Computed values

When Sr on the Sc site in Sr6Sc2Al4O15 (C2) is calculated with r2SCAN with HSE06 band edges, the luminescence band width at 300 K for capture of an electron by the defect with charge 0 is 0.78 eV.

We ran r2SCAN with HSE06 band edges on C vacancy in 6H-SiC (P63mc) (site 2b at 1/3 2/3 0.04) and found that its spectral width of the emission at T = 300 K (h⁺ capture, initial q = +1) is 0.50 eV.

When a N dopant on an O site in ordered Hf0.875Zr0.125O2 (P-1) (site multiplicity 2, Wyckoff letter i, coordinates 0.39, 0.85, 0.98) is calculated with r2SCAN with HSE06 band edges (remark: further charges may be stable), the luminescence band width at 300 K for capture of an electron by the defect with charge 0 is 0.70 eV.

We ran HSE06 on Sn on Ta's site in B-Ta2O5 (C2/c) and found that its luminescence band width at 300 K for capture of an electron by the defect with charge 0 is 0.78 eV.

When a Cl dopant on an O site in cubic Y2O3 (Ia-3) is calculated with HSE06 (remark: further charges may be stable), the spectral width of the emission at T = 300 K (h⁺ capture, initial q = 0) is 0.67 eV.

When a N dopant on a S site in B1 SrS is calculated with r2SCAN+rVV10 with HSE06 band edges, the spectral width of the emission at T = 300 K (h⁺ capture, initial q = -1) is 0.47 eV.

When an Al dopant on a Si site in BaSrMgSi2O7 (P21) (site at 0.46 0.2 0.88, multiplicity 2, Wyckoff letter a) is calculated with r2SCAN with HSE06 band edges, the luminescence band width at 300 K for capture of an electron by the defect with charge 0 is 0.73 eV.

We ran r2SCAN with HSE06 band edges on a Na dopant on an In site in ZnInGaO4 (R3m) (remark: further charges may be stable) and found that its luminescence band width at 300 K for capture of an electron by the defect with charge -1 is 0.56 eV.

We ran r2SCAN with HSE06 band edges on a vacant Rb site in RbNa2BO3 (Pmmn) (remark: further charges may be stable) and found that its luminescence band width at 300 K for capture of an electron by the defect with charge 0 is 0.65 eV.

When Tm on Ga's site in α-Ga2O3 (R-3c) is calculated with r2SCAN with HSE06 band edges, the luminescence band width at 300 K for capture of an electron by the defect with charge +1 is 0.70 eV.

When a Sm dopant on a Mg site in Mg3Nb2O8 (Cmce) (on the 8e position, fractional coordinates 0.25, 0.13, 0.25) is calculated with r2SCAN with HSE06 band edges (remark: further charges may be stable), the spectral width of the emission at T = 300 K (h⁺ capture, initial q = 0) is 0.68 eV.

When As on the S site in Al5As3S3 (Pmm2) (2h position, fractional coordinates 0.5, 0.34, 0.27) is calculated with r2SCAN with HSE06 band edges, the luminescence band width at 300 K for capture of an electron by the defect with charge 0 is 0.41 eV.

We ran HSE06 on a vanadium dopant on a Pb site in α-PbO (P4/nmm) and found that its luminescence band width at 300 K for capture of an electron by the defect with charge +2 is 0.59 eV.

When a F dopant on a S site in BiAl2S4 (P4/nnc) is calculated with r2SCAN with HSE06 band edges, the spectral width of the emission at T = 300 K (h⁺ capture, initial q = 0) is 0.53 eV.

We ran r2SCAN with HSE06 band edges on O vacancy in LaVO4 (P21/c) (site 4e at 0.39 0.22 0.12) (remark: further charges may be stable) and found that its spectral width of the emission at T = 300 K (h⁺ capture, initial q = +1) is 0.65 eV.

We ran r2SCAN+rVV10 with HSE06 band edges on a vanadium dopant on a Mg site in MgCdGe2As4 (I-4) (remark: further charges may be stable) and found that its spectral width of the emission at T = 300 K (h⁺ capture, initial q = 0) is 0.24 eV.